Simulation summary

When KNaCdSnS₄ [C2, monoclinic] is calculated with r2SCAN, the unit cell volume is 427.2 Å³ and the number of atoms in the cell is 16. We ran HSE06 on CdZn2STe2 [I-4m2] and found that its cell volume (Z = 2) is 331.4 Å³. When Cr₃FeSi₄ [R3, rhombohedral] is calculated with PBEsol, the unit-cell volume (hexagonal axes, Z = 3) is 279.1 Å³. When KAlC₂O₆ [R-3, rhombohedral] is calculated with vdW-DF2, the volume of the unit cell (hexagonal axes) is 355.1 Å³ and the number of formula units Z is 3. When ZrW2TiSi4 [Pm] is calculated with PBEsol, the unit cell volume is 118.6 Å³ and the number of formula units Z is 1. When In₃SbSe₆ [C2/m, monoclinic] is calculated with r2SCAN+rVV10, the volume of the conventional unit cell (Z = 4) is 1114 Å³ and the volume per atom is 27.86 Å³. We ran r2SCAN+rVV10 on LaFe [R-3m, rhombohedral] and found that its unit-cell volume (hexagonal axes) is 292.1 Å³ and its number of atoms in the cell is 12. We ran r2SCAN+D3(BJ) on In4S2Se3Te [Pm] and found that its unit cell volume is 266.1 Å³ and its number of formula units Z is 1.